Simulation summary

crystal  space group  method  remark  result
O<sub>18</sub>Ti<sub>11</sub>  P1, #1  r2SCAN+U shifted to the HSE06 gap  -  calculated onset energy in excess of the band gap E<sub>g</sub> 0.12 eV; direct-transition absorption onset at α = 10 × 10⁴ cm⁻¹ 1.77 eV; α<sub>dir</sub>(589 nm) 26 per μm; photovoltaic efficiency limit of a 0.5 μm film from direct optical transitions 28.2 %
Na<sub>4</sub>Np<sub>3</sub>PuS<sub>8</sub>  R-3m, #166  r2SCAN shifted to the HSE06 gap  -  calculated onset energy in excess of the band gap E<sub>g</sub> 0.08 eV; direct-transition absorption onset at α = 10 × 10⁴ cm⁻¹ 1.57 eV; α<sub>dir</sub>(589 nm) 20 per μm; photovoltaic efficiency limit of a 0.5 μm film from direct optical transitions 31.1 %
NaC<sub>2</sub>O<sub>3</sub>N<sub>2</sub>H<sub>3</sub>  P2<sub>1</sub>/m, #11  r2SCAN shifted to the HSE06 gap  -  calculated onset energy in excess of the band gap E<sub>g</sub> 0.00 eV; direct-transition absorption onset at α = 10 × 10⁴ cm⁻¹ 3.21 eV; α<sub>dir</sub>(589 nm) 0.00 per μm; photovoltaic efficiency limit of a 0.5 μm film from direct optical transitions 3.1 %
Cu<sub>2</sub>SSiTe<sub>3</sub>Zn  Cm, #8  r2SCAN shifted to the HSE06 gap  -  calculated onset energy in excess of the band gap E<sub>g</sub> 0.34 eV; direct-transition absorption onset at α = 10 × 10⁴ cm⁻¹ 2.28 eV; α<sub>dir</sub>(589 nm) 7.7 per μm; photovoltaic efficiency limit of a 0.5 μm film from direct optical transitions 24.1 %
Cl<sub>4</sub>OsTb<sub>4</sub>  C2/c, #15  r2SCAN+rVV10 shifted to the HSE06 gap  4f levels left out  calculated onset energy in excess of the band gap E<sub>g</sub> 0.28 eV; direct-transition absorption onset at α = 10 × 10⁴ cm⁻¹ 1.86 eV; α<sub>dir</sub>(589 nm) 15 per μm; photovoltaic efficiency limit of a 0.5 μm film from direct optical transitions 26.3 %
K<sub>2</sub>Nd<sub>2</sub>S<sub>6</sub>U  C2/m, #12  r2SCAN+rVV10 shifted to the HSE06 gap  4f levels left out  calculated onset energy in excess of the band gap E<sub>g</sub> 0.52 eV; direct-transition absorption onset at α = 10 × 10⁴ cm⁻¹ 4.47 eV; α<sub>dir</sub>(589 nm) 0.00 per μm; photovoltaic efficiency limit of a 0.5 μm film from direct optical transitions 3.6 %
CuVS3  Pnma  r2SCAN shifted to the HSE06 gap  -  calculated onset energy in excess of the band gap E<sub>g</sub> 0.12 eV; direct-transition absorption onset at α = 10 × 10⁴ cm⁻¹ 1.03 eV; α<sub>dir</sub>(589 nm) 34 per μm; photovoltaic efficiency limit of a 0.5 μm film from direct optical transitions 22.1 %
AgCrO<sub>4</sub>  C2/m, #12  r2SCAN+rVV10 shifted to the HSE06 gap  -  calculated onset energy in excess of the band gap E<sub>g</sub> 0.13 eV; direct-transition absorption onset at α = 10 × 10⁴ cm⁻¹ 2.02 eV; photovoltaic efficiency limit of a 0.5 μm film from direct optical transitions 20.2 %